{"compound": "Al2SnO5", "space_group": "Cmcm", "method": "r²SCAN+rVV10", "net moment [μB/formula unit]": 0.00}
{"compound": "Hg13Te2", "space_group": "P-3m1", "method": "r²SCAN+rVV10", "total spin moment [μB/formula unit]": 0.00}
{"compound": "Ba3Sr2Ge3", "space_group": "I4cm", "method": "DFT-r2SCAN", "total spin moment per formula unit [μB]": 0.00}
{"compound": "HfTa2V6", "space_group": "I41/amd", "method": "DFT-PBE", "magnetic moment [μB/formula unit]": 0.00}